Computed values

r²SCAN predicts that GdCu2Zn (space group P63/mmc, hexagonal) has a modulus of rigidity of 34 GPa and a Young's modulus of 89 GPa.